We ran r2SCAN+rVV10 on the barium indium titanium sulfide Ba2InTiS5 (Cmc2_1) and found that its Ba 5p orbital occupancy per atom is 6.0, its centre of gravity of the occupied Ba 5p states with respect to the top of the valence band is -13.13 eV, its In 5s orbital occupancy per atom is 0.9, its centre of gravity of the occupied In 5s states with respect to the top of the valence band is -7.78 eV, its In 5p orbital occupancy per atom is 1.6 and its Ti 3d orbital occupancy per atom is 2.6.
When YSc3In2N6 (P3m1) (+1.5% biaxial strain in the (10-10) plane) is calculated with DFT-HSE06, the lowest optical phonon frequency at Γ (imaginary shown as negative) is 71.44 1/cm.
We ran r2SCAN+rVV10 on C8H7N3O (P2_1/c) and found that its VB1–VB2 splitting is 0.00 eV.
We ran PET-OMat-S (machine-learned potential) on intermetallic Hf2Sn (Cmmm) (+2% biaxial strain in the (100) plane) and found that its lowest optical phonon frequency at Γ (imaginary shown as negative) is 82.61 1/cm.
We ran DFT-r2SCAN on HfTiW (Imma) and found that its ⟨ε2^inter⟩ (800–2500 nm) is 42.
When intermetallic HfCoZn2 (Pmmn) is calculated with DFT-r2SCAN, the size of the spin moment per cobalt atom with spin-orbit interaction included is 1.19 μ_B.
When intermetallic LaMgAuGa2 (Imm2) is calculated with DFT-r2SCAN, the Vzz at the La nucleus is 9.67 ×10²¹ V/m², the La quadrupolar asymmetry parameter ηQ is 0.14, the La quadrupolar coupling constant CQ (absolute value) is 48.2 MHz, the highest La NQR frequency is 10.3 MHz, the Vzz at the Mg nucleus is -1.13 ×10²¹ V/m² and the Mg quadrupolar asymmetry parameter ηQ is 0.58.
When Cu3Cr4Te8 (Imm2) is calculated with DFT-r2SCAN, the DOS at EF with SOC is 0.20 per eV per atom.